Computed values

PBEsol+DMFT at 600 K, paramagnetic predicts that V2Cr4Ga3N3 [I4mm, No. 107] has an equal-time local moment from DMFT of 3.92 μ_B, a DMFT persistent local moment of 3.70 μ_B and an energy gap from paramagnetic DMFT of 0.0 eV.